Calculated properties

According to PET-OMat-S (machine-learned potential), CrNb2CN2 in #139 has a cell volume of 127.9 Å³, a number of atoms in the cell of 12 and a volume per atom of 10.65 Å³.

At the HSE12 level, Ge4Si3C in #6 shows a unit cell volume of 148.3 Å³ and a number of formula units Z of 1.